Simulation summary

| formula | functional | remark | result |
|---|---|---|---|
| tetragonal CuInS2(101) with a rhombohedral Al2O3(01-12) overlayer | r2SCAN+rVV10 | - | work of separation (WoS) 0.668 J/m²; d_min (film–substrate) 2.15 angstrom; interface dipole potential -1.02 eV |
| Pm-3m TbMg(110) on I-42m Ag2BaGeS4(110) | r2SCAN+rVV10 | this method failed a lab check: work of separation | work of separation (WoS) 1.96 J/m² |
| hexagonal CdS(10-10) with a cubic GaAs(111)B overlayer | r2SCAN+rVV10 | - | work of separation (WoS) 1.05 J/m²; d_min (film–substrate) 2.34 angstrom; interface dipole potential -0.57 eV |
| B2 TlCl(110) with a tetragonal AgInSe2(101) overlayer | r2SCAN+rVV10 | - | work of separation (WoS) 0.377 J/m²; d_min (film–substrate) 2.49 angstrom; interface dipole potential 0.944 eV |
| tetragonal MoSi2(001) with a C49 ZrSi2(010) overlayer | r2SCAN+rVV10 | - | work of separation (WoS) 3.34 J/m²; d_min (film–substrate) 2.51 angstrom |
| cubic NbRuSb(110) with a cubic Xe(110) overlayer | r2SCAN+rVV10 | - | work of separation (WoS) 0.373 J/m²; d_min (film–substrate) 3.12 angstrom; interface dipole potential -1.09 eV |
| hexagonal SrTa4O11(10-12) with a rhombohedral Ni3Se2(01-12) overlayer | r2SCAN+rVV10 | this method failed a lab check: work of separation | work of separation (WoS) 0.521 J/m² |
| Fm-3m AgCl(111) on R-3m Bi2Te2Se(0001) | r2SCAN+rVV10 | - | work of separation (WoS) 0.429 J/m²; d_min (film–substrate) 2.83 angstrom; interface dipole potential 1.69 eV |
| tetragonal Sr2TiO4(001) with a body-centered cubic Ta(110) overlayer | r2SCAN+rVV10 | this method failed a lab check: work of separation | work of separation (WoS) 1.77 J/m² |
| cubic Rb2SnCl6(110) with a cubic MgTe2(110) overlayer, coincidence cell 2 | r2SCAN+rVV10 | - | work of separation (WoS) 0.267 J/m²; d_min (film–substrate) 2.32 angstrom; interface dipole potential -0.381 eV |
| Sn(100)/Al-terminated Ti3AlC2(0001) interface | r2SCAN+rVV10 | - | interfacial cleavage energy 1.46 J/m²; W_adh (upper limit 2 × metal surface energy) 1.19 J/m²; contact angle 0 degrees; metal–substrate distance 2.51 angstrom |
| tetragonal Sr2TiO4(001) with a C49 HfGe2(010) overlayer | r2SCAN+rVV10 | this method failed a lab check: work of separation | work of separation (WoS) 2.31 J/m² |
| R-3 NiTiO3(0001) on Fm-3m PbSe(111) | r2SCAN+rVV10 | - | work of separation (WoS) 0.82 J/m²; d_min (film–substrate) 2.44 angstrom; interface dipole potential 0.37 eV |
| H-phase Ti2AlN(0001) with a tetragonal BaNb7O9(001) overlayer | r2SCAN+rVV10 | - | work of separation (WoS) 2.48 J/m²; d_min (film–substrate) 2.02 angstrom; work function difference (BaNb7O9 minus Ti2AlN) -1.64 eV |
| orthorhombic perovskite YScO3(001) with a face-centered cubic Al(110) overlayer | r2SCAN+rVV10 | this method failed a lab check: work of separation | work of separation (WoS) 1.82 J/m² |
| I4/mcm Nb5Si3(101) on R-3 ZnPtF6(01-12) | r2SCAN+rVV10 | this method failed a lab check: work of separation | work of separation (WoS) 3.39 J/m² |